Calculated properties

| compound | space group | system | theory | computed energy band gap [eV] | measured |
|---|---|---|---|---|---|
| MgAgAs-type TiPtGe | - | - | GW (G0W0@r2SCAN) | 1.19 | - |
| Bi3 I2 O4 Rb1 | Amm2 | - | HSE | 2.59 | - |
| Nb1 S4 Se2 Sn2 | C2/m | (001) plane strained biaxially by -0.75% | rVV10 | 0.00 | - |
| CuHg2AlSe4 (copper mercury aluminum selenide) | I-4 | - | r2SCANh | 0.75 | - |
| NbPdCu intermetallic | I4mm | - | r²SCAN | 0.00 | - |
| beta-MgCl2 | P-3m1 | - | r2SCAN+rVV10 | 6.33 | MgCl2 (R-3m): band gap = 9.2 eV |
| CaAg4Bi | F-43m | - | GGA-PBEsol | 0.00 | - |
| CaHfCl6 (calcium hafnium chloride) | P-31c | - | HSE | 5.54 | - |
| SrPdP (strontium palladium phosphide) | Pmc21 | - | HSE | 0.57 | - |
| Ce1 Cu3 Gd11 O24 Sr1 | P-1 | - | HSE | 2.16 | - |
| Rb3NaMn2Br8 (rubidium sodium manganese bromide) | P-3m1 | - | HSE | 4.72 | - |
| ordered GaSe0.5S0.5 | R3m | - | HSE06@PBE | 2.07 | - |
| C13H11NSSe | P-1 | - | HSE | 3.02 | - |
| C13H18Cl2FeN4O | P1 | - | HSE | 3.07 | - |
| CsKS | R-3m | on the lattice of CsRbS | RS-DDH | 3.84 | - |
| CsCl3 (cesium chloride) | R-3m | constrained to the CsBr3 lattice | HSE | 4.02 | - |